We ran DFT-r2SCAN on OsLi5O6 (C2/m, No. 12) and found that its Neel temperature is 52 K, its TMF is 83 K, its θCW is 69 K, its magnon bandwidth W is 74 meV, its maximum magnon velocity is 7.1 km s⁻¹ and its smallest spin wave velocity is 1.0 km s⁻¹. In experiments on OsLi5O6 (C2/m), the Néel temperature is 40 K and the Curie-Weiss temperature is -34 K.